Simulation summary

Crystal  Space group  System  Method  Remark  Result  lab value
bismuth vanadium tetraoxide (BiVO4)  Cmcm, no. 63  -  r²SCAN  -  nearest-neighbour V–O distance 1.67 Å; nearest-neighbour Bi–O distance 2.32 Å  -
NaGaTe2  P-4m2, no. 115  -  PET-MAD-S 1.6 (machine-learned potential)  -  enthalpy of formation -0.68 eV atom⁻¹  -
Li2InGaTe4  I-4, no. 82  -  HSE06  -  theoretical energy band gap 2.47 eV  -
Cs3Dy3HfS8  R-3m, no. 166  -  r²SCAN+rVV10  -  nearest-neighbour Hf–S distance 2.58 Å; nearest-neighbour Dy–S distance 2.72 Å; nearest-neighbour Cs–S distance 3.45 Å  -
geikielite (MgTiO3)  R-3  -  r²SCANh  -  theoretical smallest valence-to-conduction band gap at the same k-point 4.991 eV  band gap 3.7 eV (298 K)
Ba2BiInO6  Pn-3, no. 201  -  r²SCAN shifted to the HSE06 gap  -  long-wavelength limit of the optical refractive index n∞ 2.25; high-frequency dielectric constant ε∞ 5.08; index of refraction at 589 nm 2.29; direct absorption onset at α = 1 μm⁻¹ 1.53 eV; theoretical optical absorption onset relative to Eg 0.41 eV; direct absorption onset at α = 10 μm⁻¹ 2.69 eV  -
CaRh4Si3  P4/mmm  -  r²SCAN  -  ε″ (interband, 0.5 eV) 50; ε″ (interband, 0.75 eV) 32; ε″ (interband, 1 eV) 28; ε″ (interband, 1.25 eV) 23; ε″ (interband, 1.5 eV) 18; ε″ (interband, 2 eV) 20  -
NiRhZnGe  I-4m2  -  r²SCAN  -  absorption cross section per unit volume of a small sphere in water from 400 to 700 nm 18 μm²/μm³; absorption cross section per unit volume of a small sphere in water from 700 to 1350 nm 6.6 μm²/μm³  -
LaRh2SnP  P4/nmm, no. 129  -  r²SCAN  -  perceptual lightness L* 73; a* (CIELAB colour) 1; CIE b* 1; chroma (C*ab) 1  -
Al3BN4  Cm  -  r²SCAN  without LO-TO splitting  highest phonon wavenumber at q = 0 (without LO–TO splitting) 849 cm-1  -
CaGeO3  I41/a  at 300 K  r²SCAN  -  cubic anharmonicity of the forces at classical thermal amplitudes as a percentage of the harmonic term 15; 100 × τ_4ph⁻¹/τ_total⁻¹ for heat-carrying modes 4; off-diagonal contribution to lattice thermal conductivity in percent 17  -
potassium metaniobate (KNbO3)  Amm2, no. 38  zirconium replacing niobium (Zr(Nb)), on 1 of 8 sublattice sites  HSE06  -  theoretical maximum gap around the Fermi energy 3.275 eV; theoretical highest occupied to lowest unoccupied eigenvalue gap 0.000 eV; largest atomic spin magnetic moment 0.077 μB  -